Computed values

## Ru2Si4TaTi (P4mm, #99)
DFT-PBEsol results
atomic volume: 14.4 Å³ per atom

## sapphire (Al2O3), complex of a Ge atom occupying an Al lattice site and a Si atom occupying an Al lattice site
DFT-HSE06 results
remark: some electrons of Ge_Al(-3) may be the host's own; some electrons of Si_Al(-3) may be the host's own
binding energy E_b (positive = bound) for n-type limit, E_F = E_c: 0.13 eV

## AlB2O6Sc (R-3, #148)
DFT-HSE06 results
calculated band gap E_g: 6.46 eV

## zincblende BN, diffusion of interstitial Pd, neutral
DFT-r2SCAN results
remark: this method missed its lab check
migration energy barrier for 3D percolation: 2.34 eV

## Ba2H2S (P-3m1, #164)
r²SCAN+rVV10 results
shear modulus: 21 GPa
elastic modulus: 52 GPa

## Ag2BeCl4 (I-42m, #121)
GFN1-xTB (tight binding) results
calculated band gap E_g: 3.43 eV

## AgAsNa2 (Cmcm, #63)
r²SCAN+SOC results
remark: The undoped crystal's own electrons and holes change the coefficient by 10 μV/K or more up to 10¹⁸ per cm³ at 900 K, and the second set's often at heavier doping and lower temperature too. Those values hang on the gap, and on giving electrons and holes the same relaxation time. r2SCAN usually makes a gap too narrow. HSE06 gives these bands a gap of 1.22 eV
Seebeck coefficient S (undoped, DOS scattering, 600 K): -708 μV/K
Seebeck coefficient S (undoped, DOS scattering, 900 K): -510 μV/K

## BaN2 (C2/c, #15)
DFT-r2SCAN results
N quadrupolar coupling magnitude: 0.866 MHz
highest N NQR frequency: 0.864 MHz

## AgRu (P4/mmm, #123)
DFT (LDA) results
remark: doubtful
magnetic moment per atom: 0.00 μB/atom

## B2FeNi (Amm2, #38)
r²SCAN+rVV10 results
calculated band gap E_g: 0.00 eV

## CuAu-I-type MnPt (101) deposited on hexagonal Ru (0001)
r²SCAN+rVV10 results
work of separation W_sep: 4.66 J/m2
shortest interatomic distance across the interface: 2.71 Å
work function difference (MnPt minus Ru): -0.05 eV

## C3Nb2Ta2 (C2/m, #12)
DFT-r2SCAN results
ħω_p (intraband, unscreened): 4.41 eV
smallest principal Drude plasma energy ħω_p: 3.91 eV
lowest plasmon energy: 23.00 eV
solar absorptance α_s (opaque): 44 %
visible light transmittance of a 10 nm film: 22 %
bandwidth of hyperbolic dispersion: 0.00 eV

## Y5Zn4Zr (P4/mmm, #123)
DFT-r2SCAN results
atomic volume: 23.8 Å³ per atom

## LaVxY1−xO3 (x = 0.875) (P21/c, #14), chemically disordered alloy
r²SCAN+U results
formation energy from the elements: -3.32 eV/atom

## PaSbSe4 (C2/m)
r²SCAN+rVV10 results
shortest Pa–Se bond length: 2.74 Å
shortest Sb–Se bond length: 2.86 Å

## 1T-S2Zr, Nb atom occupying a Zr lattice site
DFT-HSE06 results
FWHM at room temperature of the luminescence from hole capture by a centre of charge 0: 0.35 eV

## CuFeMg14O16 (P4/mmm, #123)
DFT-HSE06 results
largest sphere-integrated Fe moment magnitude: 3.73 μB
largest sphere-integrated Cu moment magnitude: 0.48 μB
largest sphere-integrated O moment magnitude: 0.13 μB

## Ga4La2Pt5 (Fmmm, #69)
DFT-r2SCAN results
Ga quadrupolar coupling magnitude: 37.8 MHz
highest Ga NQR frequency: 19.4 MHz

## Cr3O12Ti2 (Pbcn, #60)
r²SCAN+U results
magnetic moment per atom: 0.00 μB/atom

## Ba2Au5Ga2 (P4/mmm)
DFT-r2SCAN results
calculated band-gap energy (incl. SOC): 0.00 eV

## spinel MgSc2Te4
r²SCAN+rVV10 results
formation energy relative to the convex hull: 8 meV/atom
atomization energy per atom: 4.21 eV/atom
crystallographic density D_x: 4.74 g cm⁻³
heat of formation with spin-orbit effects included: -1.306 eV/atom

## ordered Cs0.5Rb0.5Au (Amm2, #38)
DFT-r2SCAN results
avg. Bader charge (Cs): 0.73 e
avg. Bader charge (Rb): 0.78 e
avg. Bader charge (Au): -0.75 e

## AlMg5 (P1, #1)
DFT-r2SCAN results
elastic constant C44: 24.3 GPa
elastic constant C55: 17.8 GPa
elastic constant C66: 19.0 GPa
elastic constant C14: 3.4 GPa
elastic constant C15: 0.0 GPa
elastic constant C16: 0.0 GPa

## FeMoPt2 (I4/mmm, #139)
DFT-r2SCAN results
partial DOS of Mo 4d states at E_F per eV and Mo atom: 0.86
partial DOS of Fe 3d states at E_F per eV and Fe atom: 0.58
partial DOS of Pt 5d states at E_F per eV and Pt atom: 0.31